Within r2SCAN+rVV10, Cu₃TeS₃I [R3m] is found to have a cell volume V (hexagonal axes) of 508.8 Å³ and a number of formula units Z of 3.
IrSn₂ [Fm3̄m] was studied in PBEsol, where its cell volume V equals 255.9 Å³ and its number of formula units Z equals 4.
YbHAt [P4/nmm] was studied in r2SCAN+rVV10, where its cell volume V equals 144.0 Å³ and its number of atoms in the cell equals 6.
Ga3SbS4 [I4/mmm] was studied in MACE-MPA-0 (machine-learned potential), where its cell volume V equals 337.2 Å³ and its number of formula units Z equals 2.
Ta₂ZnS₄ [P3̄m1] was studied in PBE+D3(BJ), where its cell volume V (Z = 1) equals 117.9 Å³ and its volume per atom equals 16.84 Å³.
WVS₃Te [Pmn2₁] was studied in optB88-vdW, where its cell volume V equals 242.3 Å³, its number of formula units Z equals 2 and its volume per atom equals 20.19 Å³.
Within r2SCAN, ZrTiMoPd [F-43m] is found to have a cell volume V (16 atoms) of 269.9 Å³.
AlPd₂Cu [Fm3̄m] was studied in MACE-MPA-0 (machine-learned potential), where its cell volume V (Z = 4) equals 223.6 Å³.
RbHoMgCl₆ [P3̄1c] was studied in r2SCAN+rVV10, where its cell volume V equals 544.7 Å³ and its number of formula units Z equals 2.
Na3ClF2 [P-3m1] was studied in PET-MAD-S 1.6 (machine-learned potential), where its cell volume V (6 atoms) equals 90.76 Å³.
LaAgTe [P4/nmm] was studied in HISS, where its cell volume V equals 179.7 Å³, its number of formula units Z equals 2 and its volume per atom equals 29.96 Å³.
Within SevenNet-l3i5 (machine-learned potential), AcSeCl [F4̄3m] is found to have a cell volume V (12 atoms) of 387.8 Å³.